DFT results

According to HSE06+D3(BJ), InAlSSe [Pm] has a unit cell volume (8 atoms) of 195.8 Å³.

At the r²SCAN level, Sr$_9$Sn$_3$N$_2$ [P$\bar{3}$m1] shows a conventional cell volume (Z = 1) of 437.9 Å³.

At the r²SCAN level, GaAlSb2 [Cm] (remark: doubtful: the cells may differ in a second way, such as a distortion that only some of them made, so their differences needn't come from the stated change) shows a cell volume (8 atoms) of 183.9 Å³.

According to r2SCAN+rVV10, alpha-KrF$_2$ has a cell volume (6 atoms) of 105.4 Å³.

At the PBE level, YCoGa$_5$ [P4/mmm] shows a unit-cell volume (Z = 1) of 122.1 Å³ and a volume per atom of 17.45 Å³.

According to PBEsol+U, MgZnO$_2$ [Cmmm] has a unit cell volume of 198.9 Å³ and a number of atoms in the cell of 16.

At the r²SCAN level, MgO [Fm$\bar{3}$m] shows a unit-cell volume (8 atoms) of 74.32 Å³ and a volume per atom of 9.290 Å³.

According to r2SCAN+rVV10, TiSnF$_8$ [Pmn2$_1$] has a conventional cell volume (20 atoms) of 255.2 Å³.